formula  symmetry  functional  result
TlBe2VF8  R-3  r2SCAN+U  magnetization 0.14 T
ZrTi4Te8  R-3m  r2SCAN+rVV10  magnetization 0.095 T; spin polarization at E$_{F}$ 37 %